First-principles data

Formula  Symmetry  Functional  Result
SnBrF3  No. 36  rev-vdW-DF2  conventional cell volume 413.4 Å³; number of formula units Z 4
Ti-Pt-Cu compound TiPtCu2  No. 136  r2SCAN  conventional cell volume (16 atoms) 215.4 Å³